Simulation summary

BaCr2S4 [Pmmn] was studied in DFT-r2SCAN, where its root-mean-square displacement of sulfur atoms along a at 298 K equals 0.086 angstrom, its rms displacement u_rms of S along [010] at T = 298 K equals 0.090 angstrom and its u_rms,∥c(S, 298 K) equals 0.083 angstrom.
FeCrIrO6 [P-31c] was studied in r2SCAN+U, where its u_rms,∥c(O, 298 K) equals 0.076 angstrom and its rms thermal displacement of O atoms normal to the c axis at 298 K equals 0.069 angstrom.
Within DFT-r2SCAN, hexagonal La2O3 is found to have a u_rms,∥c(La, 298 K) of 0.074 angstrom, an rms thermal displacement of La atoms normal to the c axis at 298 K of 0.077 angstrom, a u_rms,∥c(O, 298 K) of 0.103 angstrom and an rms thermal displacement of O atoms normal to the c axis at 298 K of 0.099 angstrom.
CaScO(BO3) [Pnma] was studied in DFT-r2SCAN, where its root-mean-square displacement of boron atoms along a at 298 K equals 0.073 angstrom, its rms displacement u_rms of B along [010] at T = 298 K equals 0.077 angstrom, its u_rms,∥c(B, 298 K) equals 0.078 angstrom, its root-mean-square displacement of oxygen atoms along a at 298 K equals 0.082 angstrom, its rms displacement u_rms of O along [010] at T = 298 K equals 0.093 angstrom and its u_rms,∥c(O, 298 K) equals 0.098 angstrom.
Within DFT-r2SCAN, K2YF5 [Pnma] is found to have a root-mean-square displacement of potassium atoms along a at 298 K of 0.120 angstrom, an rms displacement u_rms of K along [010] at T = 298 K of 0.122 angstrom, a u_rms,∥c(K, 298 K) of 0.130 angstrom, a root-mean-square displacement of yttrium atoms along a at 298 K of 0.098 angstrom, an rms displacement u_rms of Y along [010] at T = 298 K of 0.077 angstrom and a u_rms,∥c(Y, 298 K) of 0.093 angstrom.
Y2MgMnO6 [P2_1/c] was studied in r2SCAN+U, where its root-mean-square displacement of manganese atoms along a at 298 K equals 0.052 angstrom, its rms displacement u_rms of Mn along [010] at T = 298 K equals 0.052 angstrom, its u_rms,∥c(Mn, 298 K) equals 0.052 angstrom, its root-mean-square displacement of oxygen atoms along a at 298 K equals 0.072 angstrom, its rms displacement u_rms of O along [010] at T = 298 K equals 0.070 angstrom and its u_rms,∥c(O, 298 K) equals 0.072 angstrom.
Within DFT-r2SCAN, La3Os2O10 [C2/m] is found to have a root-mean-square displacement of oxygen atoms along a at 298 K of 0.089 angstrom, an rms displacement u_rms of O along [010] at T = 298 K of 0.084 angstrom and a u_rms,∥c(O, 298 K) of 0.089 angstrom.
ScGaS3 [Pnma] was studied in DFT-r2SCAN, where its root-mean-square displacement of scandium atoms along a at 298 K equals 0.114 angstrom, its rms displacement u_rms of Sc along [010] at T = 298 K equals 0.089 angstrom, its u_rms,∥c(Sc, 298 K) equals 0.106 angstrom, its root-mean-square displacement of gallium atoms along a at 298 K equals 0.119 angstrom, its rms displacement u_rms of Ga along [010] at T = 298 K equals 0.094 angstrom and its u_rms,∥c(Ga, 298 K) equals 0.109 angstrom.
Within r2SCAN+U, rhombohedral CoZrF6 [R-3] is found to have a u_rms,∥c(Co, 298 K) of 0.092 angstrom, an rms thermal displacement of Co atoms normal to the c axis at 298 K of 0.093 angstrom, a u_rms,∥c(Zr, 298 K) of 0.086 angstrom, an rms thermal displacement of Zr atoms normal to the c axis at 298 K of 0.091 angstrom, a u_rms,∥c(F, 298 K) of 0.140 angstrom and an rms thermal displacement of F atoms normal to the c axis at 298 K of 0.136 angstrom.
Within r2SCAN+U, MgNiPdF6 [P4_2nm] is found to have a u_rms,∥c(F, 298 K) of 0.090 angstrom and an rms thermal displacement of F atoms normal to the c axis at 298 K of 0.111 angstrom.
Within r2SCAN+rVV10, Ag2GaAlSe4 [I-4] is found to have a u_rms,∥c(Se, 298 K) of 0.141 angstrom and an rms thermal displacement of Se atoms normal to the c axis at 298 K of 0.122 angstrom.
Within r2SCAN+rVV10, CuAlSnSe4 [I-4] is found to have a u_rms,∥c(Cu, 298 K) of 0.130 angstrom, an rms thermal displacement of Cu atoms normal to the c axis at 298 K of 0.134 angstrom, a u_rms,∥c(Al, 298 K) of 0.102 angstrom, an rms thermal displacement of Al atoms normal to the c axis at 298 K of 0.104 angstrom, a u_rms,∥c(Sn, 298 K) of 0.094 angstrom and an rms thermal displacement of Sn atoms normal to the c axis at 298 K of 0.107 angstrom.
Within DFT-r2SCAN, NiP [Pbca] is found to have a root-mean-square displacement of nickel atoms along a at 298 K of 0.063 angstrom, an rms displacement u_rms of Ni along [010] at T = 298 K of 0.079 angstrom, a u_rms,∥c(Ni, 298 K) of 0.069 angstrom, a root-mean-square displacement of phosphorus atoms along a at 298 K of 0.071 angstrom, an rms displacement u_rms of P along [010] at T = 298 K of 0.070 angstrom and a u_rms,∥c(P, 298 K) of 0.069 angstrom.
Within r2SCAN+rVV10, Nb2Se9 [P-1] is found to have a root-mean-square displacement of niobium atoms along a at 298 K of 0.109 angstrom, an rms displacement u_rms of Nb along [010] at T = 298 K of 0.108 angstrom, a u_rms,∥c(Nb, 298 K) of 0.107 angstrom, a root-mean-square displacement of selenium atoms along a at 298 K of 0.137 angstrom, an rms displacement u_rms of Se along [010] at T = 298 K of 0.136 angstrom and a u_rms,∥c(Se, 298 K) of 0.134 angstrom.
Sm2SiO4Se [Pbcm] was studied in DFT-r2SCAN, where its root-mean-square displacement of samarium atoms along a at 298 K equals 0.071 angstrom, its rms displacement u_rms of Sm along [010] at T = 298 K equals 0.071 angstrom, its u_rms,∥c(Sm, 298 K) equals 0.083 angstrom, its root-mean-square displacement of silicon atoms along a at 298 K equals 0.058 angstrom, its rms displacement u_rms of Si along [010] at T = 298 K equals 0.063 angstrom and its u_rms,∥c(Si, 298 K) equals 0.062 angstrom.
Co2AlO4 [Imma] was studied in r2SCAN+U, where its root-mean-square displacement of cobalt atoms along a at 298 K equals 0.057 angstrom, its rms displacement u_rms of Co along [010] at T = 298 K equals 0.057 angstrom, its u_rms,∥c(Co, 298 K) equals 0.057 angstrom, its root-mean-square displacement of aluminum atoms along a at 298 K equals 0.055 angstrom, its rms displacement u_rms of Al along [010] at T = 298 K equals 0.061 angstrom and its u_rms,∥c(Al, 298 K) equals 0.058 angstrom.
BaCuSF [P4/nmm] was studied in DFT-r2SCAN, where its u_rms,∥c(Ba, 298 K) equals 0.096 angstrom, its rms thermal displacement of Ba atoms normal to the c axis at 298 K equals 0.090 angstrom, its u_rms,∥c(Cu, 298 K) equals 0.129 angstrom, its rms thermal displacement of Cu atoms normal to the c axis at 298 K equals 0.169 angstrom, its u_rms,∥c(S, 298 K) equals 0.109 angstrom and its rms thermal displacement of S atoms normal to the c axis at 298 K equals 0.099 angstrom.
AgCrZrS4 [Imma] was studied in DFT-r2SCAN, where its root-mean-square displacement of zirconium atoms along a at 298 K equals 0.132 angstrom, its rms displacement u_rms of Zr along [010] at T = 298 K equals 0.116 angstrom, its u_rms,∥c(Zr, 298 K) equals 0.116 angstrom, its root-mean-square displacement of sulfur atoms along a at 298 K equals 0.093 angstrom, its rms displacement u_rms of S along [010] at T = 298 K equals 0.103 angstrom and its u_rms,∥c(S, 298 K) equals 0.097 angstrom.
Within DFT-r2SCAN, ErZnAsO [P4/nmm] is found to have a u_rms,∥c(Er, 298 K) of 0.082 angstrom, an rms thermal displacement of Er atoms normal to the c axis at 298 K of 0.076 angstrom, a u_rms,∥c(Zn, 298 K) of 0.122 angstrom, an rms thermal displacement of Zn atoms normal to the c axis at 298 K of 0.099 angstrom, a u_rms,∥c(As, 298 K) of 0.090 angstrom and an rms thermal displacement of As atoms normal to the c axis at 298 K of 0.097 angstrom.
Within DFT-r2SCAN, CuMg2V2O8 [P2_1/c] is found to have a root-mean-square displacement of copper atoms along a at 298 K of 0.091 angstrom, an rms displacement u_rms of Cu along [010] at T = 298 K of 0.062 angstrom, a u_rms,∥c(Cu, 298 K) of 0.081 angstrom, a root-mean-square displacement of magnesium atoms along a at 298 K of 0.080 angstrom, an rms displacement u_rms of Mg along [010] at T = 298 K of 0.082 angstrom and a u_rms,∥c(Mg, 298 K) of 0.073 angstrom.
EuMoO4F [P2_1/c] was studied in DFT-r2SCAN, where its root-mean-square displacement of europium atoms along a at 298 K equals 0.079 angstrom, its rms displacement u_rms of Eu along [010] at T = 298 K equals 0.082 angstrom, its u_rms,∥c(Eu, 298 K) equals 0.072 angstrom, its root-mean-square displacement of molybdenum atoms along a at 298 K equals 0.083 angstrom, its rms displacement u_rms of Mo along [010] at T = 298 K equals 0.073 angstrom and its u_rms,∥c(Mo, 298 K) equals 0.081 angstrom.
MgMnTi2O6 [R3] was studied in r2SCAN+U, where its u_rms,∥c(Mg, 298 K) equals 0.074 angstrom, its rms thermal displacement of Mg atoms normal to the c axis at 298 K equals 0.073 angstrom, its u_rms,∥c(Mn, 298 K) equals 0.077 angstrom, its rms thermal displacement of Mn atoms normal to the c axis at 298 K equals 0.073 angstrom, its u_rms,∥c(Ti, 298 K) equals 0.064 angstrom and its rms thermal displacement of Ti atoms normal to the c axis at 298 K equals 0.062 angstrom.
Within DFT-r2SCAN, Y2MgIrO6 [P2_1/c] is found to have a root-mean-square displacement of yttrium atoms along a at 298 K of 0.073 angstrom, an rms displacement u_rms of Y along [010] at T = 298 K of 0.062 angstrom, a u_rms,∥c(Y, 298 K) of 0.077 angstrom, a root-mean-square displacement of magnesium atoms along a at 298 K of 0.072 angstrom, an rms displacement u_rms of Mg along [010] at T = 298 K of 0.068 angstrom and a u_rms,∥c(Mg, 298 K) of 0.071 angstrom.
InAl7N8 [Cm] was studied in DFT-r2SCAN, where its root-mean-square displacement of indium atoms along a at 298 K equals 0.060 angstrom, its rms displacement u_rms of In along [010] at T = 298 K equals 0.059 angstrom, its u_rms,∥c(In, 298 K) equals 0.059 angstrom, its root-mean-square displacement of aluminum atoms along a at 298 K equals 0.058 angstrom, its rms displacement u_rms of Al along [010] at T = 298 K equals 0.057 angstrom and its u_rms,∥c(Al, 298 K) equals 0.057 angstrom.
Within r2SCAN+rVV10, Ba2Ca2BiPO [I4mm] is found to have a u_rms,∥c(P, 298 K) of 0.101 angstrom, an rms thermal displacement of P atoms normal to the c axis at 298 K of 0.100 angstrom, a u_rms,∥c(O, 298 K) of 0.117 angstrom and an rms thermal displacement of O atoms normal to the c axis at 298 K of 0.087 angstrom.
Within r2SCAN+U, La2Ni2O5 [P4_2/m] is found to have a u_rms,∥c(La, 298 K) of 0.067 angstrom, an rms thermal displacement of La atoms normal to the c axis at 298 K of 0.067 angstrom, a u_rms,∥c(Ni, 298 K) of 0.058 angstrom, an rms thermal displacement of Ni atoms normal to the c axis at 298 K of 0.066 angstrom, a u_rms,∥c(O, 298 K) of 0.069 angstrom and an rms thermal displacement of O atoms normal to the c axis at 298 K of 0.079 angstrom.
Within r2SCAN+rVV10, Cu2WSe4 [I-42m] is found to have a u_rms,∥c(Cu, 298 K) of 0.150 angstrom, an rms thermal displacement of Cu atoms normal to the c axis at 298 K of 0.110 angstrom, a u_rms,∥c(W, 298 K) of 0.109 angstrom, an rms thermal displacement of W atoms normal to the c axis at 298 K of 0.082 angstrom, a u_rms,∥c(Se, 298 K) of 0.129 angstrom and an rms thermal displacement of Se atoms normal to the c axis at 298 K of 0.111 angstrom.
Rb2AgBr3 [Pnma] was studied in r2SCAN+rVV10, where its root-mean-square displacement of rubidium atoms along a at 298 K equals 0.171 angstrom, its rms displacement u_rms of Rb along [010] at T = 298 K equals 0.162 angstrom, its u_rms,∥c(Rb, 298 K) equals 0.170 angstrom, its root-mean-square displacement of silver atoms along a at 298 K equals 0.187 angstrom, its rms displacement u_rms of Ag along [010] at T = 298 K equals 0.186 angstrom and its u_rms,∥c(Ag, 298 K) equals 0.192 angstrom.
MnTi(BO3)2 [R-3] was studied in r2SCAN+U, where its u_rms,∥c(O, 298 K) equals 0.086 angstrom and its rms thermal displacement of O atoms normal to the c axis at 298 K equals 0.068 angstrom.
ScIn2VO6 [R3] was studied in r2SCAN+U, where its u_rms,∥c(Sc, 298 K) equals 0.069 angstrom, its rms thermal displacement of Sc atoms normal to the c axis at 298 K equals 0.066 angstrom, its u_rms,∥c(In, 298 K) equals 0.072 angstrom, its rms thermal displacement of In atoms normal to the c axis at 298 K equals 0.065 angstrom, its u_rms,∥c(V, 298 K) equals 0.065 angstrom and its rms thermal displacement of V atoms normal to the c axis at 298 K equals 0.061 angstrom.
Within r2SCAN+U, Mn2Pd3O8 [C2/m] is found to have a root-mean-square displacement of oxygen atoms along a at 298 K of 0.087 angstrom, an rms displacement u_rms of O along [010] at T = 298 K of 0.078 angstrom and a u_rms,∥c(O, 298 K) of 0.086 angstrom.
Within DFT-r2SCAN, AgBO2 [I-42d] is found to have a u_rms,∥c(Ag, 298 K) of 0.091 angstrom, an rms thermal displacement of Ag atoms normal to the c axis at 298 K of 0.083 angstrom, a u_rms,∥c(B, 298 K) of 0.066 angstrom, an rms thermal displacement of B atoms normal to the c axis at 298 K of 0.064 angstrom, a u_rms,∥c(O, 298 K) of 0.080 angstrom and an rms thermal displacement of O atoms normal to the c axis at 298 K of 0.071 angstrom.